Computed values

With SevenNet-0 (machine-learned potential), we obtain for NiIr3Si4 (Pm) a cell volume of 110.9 Å³ and a number of formula units Z of 1. With PET-OMAD-S (machine-learned potential), we obtain for Sn8Se7Te (C2/m) a cell volume V of 860.2 Å³ and a number of formula units Z of 2. With DFT-PBEsol, we obtain for Tl4H2SeSBr2 (Pm) a cell volume (10 atoms) of 258.0 Å³. Calculations on ordered Ga0.5Al0.5Sb (P-4m2) with DFT-r2SCAN yield a unit cell volume of 116.6 Å³ and a number of atoms in the cell of 4. Calculations on SnPb5Se6 (P-31m) with r2SCAN+rVV10 yield a unit cell volume (Z = 1) of 347.5 Å³ and a volume per atom of 28.96 Å³. With DFT-r2SCAN, we obtain for V3GeC2 (P63/mmc) a volume of the conventional unit cell of 130.1 Å³ and a number of formula units Z of 2. Calculations on TlB4O6 (R-3) with DFT-r2SCAN yield a cell volume (hexagonal axes) of 797.3 Å³ and a number of atoms in the cell of 66. With DFT-r2SCAN, we obtain for BeAg11Mg4 (P4mm) a volume of the unit cell (Z = 1) of 270.1 Å³. With DFT-PBEsol, we obtain for LiCd2GaO4 (I-42m) a volume of the conventional unit cell (Z = 2) of 214.8 Å³. With DFT-PBEsol, we obtain for ε-FeSi-type nickel monosilicide a volume of the conventional unit cell (Z = 4) of 89.26 Å³ and a volume per atom of 11.16 Å³. With LDA+U, we obtain for cubic titanium(IV) oxide (Fm-3m) a volume of the conventional unit cell (12 atoms) of 110.2 Å³ and a volume per atom of 9.181 Å³. With PET-OMAD-S (machine-learned potential), we obtain for CsYSnCl6 (P312) a cell volume of 328.2 Å³, a number of formula units Z of 1 and a volume per atom of 36.47 Å³. With DFT-PBEsol, we obtain for berlinite (aluminium orthophosphate) (P3121) a volume of the conventional unit cell of 237.6 Å³ and a number of atoms in the cell of 18. With PET-OMat-S (machine-learned potential), we obtain for Cu3Cr (Pm-3m) (remark: not the ground state) a unit cell volume of 50.87 Å³ and a number of atoms in the cell of 4. With DFT-r2SCAN, we obtain for CdCa2P2 (Cmc21) a volume of the conventional unit cell (Z = 4) of 475.0 Å³. Calculations on Ba4PBiO (I4mm) with SevenNet-l3i5+D3(BJ) (machine-learned potential) yield a unit cell volume (14 atoms) of 488.1 Å³.